Simulation summary

When PuBr4 (C2/c) is calculated with DFT-HSE06, the calculated lowest direct bandgap is 1.55 eV. When Co3Ni3Ru2Ta2Ti2 (R3m, No. 160) ((1,1) superlattice) is calculated with HSEsol, the calculated energy band gap is 0.00 eV. When chalcopyrite AgAlS2 (I-42d) is calculated with G₀W₀@r2SCAN (with r2SCAN's spin-orbit coupling added), the calculated minimum direct gap minus fundamental gap from G0W0 with spin-orbit coupling is 0.00 eV. We ran DFT-r2SCAN on SrAs2O6 (C2/c) and found that its principal EFG component Vzz at the Sr site is 4.63 ×10²¹ V/m², its electric field gradient asymmetry η at the strontium nucleus is 0.20, its absolute value of the nuclear quadrupole coupling constant of strontium is 34.1 MHz and its highest ν_NQR(Sr) is 5.67 MHz. When hole-type charge carriers in AsBaMgPSr (Cmc21, No. 36) is calculated with r2SCAN + spin-orbit coupling, the Seebeck coefficient at 900 K and a carrier concentration of 1e+18 cm⁻³ is 664 uV/K, the Seebeck coefficient at 900 K and a carrier concentration of 1e+19 cm⁻³ is 472 uV/K, the Seebeck coefficient at 900 K and a carrier concentration of 1e+20 cm⁻³ is 280 uV/K and the Seebeck coefficient at 900 K and a carrier concentration of 1e+21 cm⁻³ is 116 uV/K. When silver aluminum diselenide (P42/m, No. 84) is calculated with WC (remark: doubtful: it includes the strain energy of another functional's geometry), the relative energy E_rel (reference: I-42d structure) is 74.21 meV atom⁻¹. When Mg3Zn4 (P63/m, No. 176) is calculated with DFT-r2SCAN, the 450 nm reflectance is 85 %, the 550 nm reflectance is 85 %, the 633 nm reflectance is 85 % and the 650 nm reflectance is 85 %. We ran r2SCAN+rVV10 shifted to the HSE06 gap on Ag2AuCl6Hg (P1, No. 1) and found that its RI at 589 nm (close to the ab-plane normal) is 2.04, its index of refraction at 6° to the b-axis for a wavelength of 589 nm is 2.26 and its real part of the refractive index at 589 nm with the electric field 27° off the a axis is 2.38. When MoRhTaV (F-43m, No. 216) is calculated with DFT-r2SCAN, the crystallographic density Dx is 11.86 g/cm3, the avg. NN distance rNN is 2.696 angstrom, the lattice parameter a is 6.225 angstrom and the average of the 8 shortest interatomic distances from the Rh site is 2.696 angstrom. We ran r2SCAN+rVV10 shifted to the HSE06 gap on Ca4GeBr4 (C2/m) and found that its calculated energy difference ΔE (absorption onset minus band gap) is 0.12 eV, its absorption threshold for vertical transitions at α = 10 μm⁻¹ is 2.20 eV, its direct-transition absorption coefficient α(589 nm) is 6.1 per μm and its ideal PCE at 0.5 μm absorber thickness (direct transitions only) is 26.5 %. We ran DFT-r2SCAN on Bi2TiZr6 (P-62m, No. 189) and found that its principal EFG component Vzz at the Ti site is 1.87 ×10²¹ V/m², its electric field gradient asymmetry η at the titanium nucleus is 0.00, its absolute value of the nuclear quadrupole coupling constant of titanium is 11.2 MHz, its highest ν_NQR(Ti) is 2.40 MHz, its principal EFG component Vzz at the Bi site is 6.76 ×10²¹ V/m² and its electric field gradient asymmetry η at the bismuth nucleus is 0.00. We ran r2SCAN+rVV10 on the Ti2O(0001) (P-3m1)/ZrSiSe(001) (P4/nmm) interface and found that its ideal work of separation (W_sep) is 2.82 J/m², its shortest interatomic distance across the interface is 2.50 angstrom and its CPD is -0.264 eV. We ran HSE06 + spin-orbit coupling on hole-type charge carriers in alpha-germanium monotelluride (R3m, No. 160) and found that its (PF/τ)_max (300 K) is 18 ×10¹⁰ W/(m K² s), its (PF/τ)_max (600 K) is 57 ×10¹⁰ W/(m K² s) and its (PF/τ)_max (900 K) is 110 ×10¹⁰ W/(m K² s). When Cs3F8NaZn2 (P-3m1, No. 164) is calculated with DFT-r2SCAN, the shortest Zn–F bond length is 1.85 angstrom, the shortest Na–F bond length is 2.32 angstrom and the shortest Cs–F bond length is 2.82 angstrom. When Cs2O8P2U (P-3m1, No. 164) is calculated with r2SCAN+U, the calculated energy band gap is 1.88 eV. We ran r2SCAN+U on PbCrNbO6 (P-31c) and found that its hull distance is 103 meV atom⁻¹, its crystallographic density Dx is 7.02 g/cm3 and its formation enthalpy with spin-orbit coupling is -2.133 eV atom⁻¹.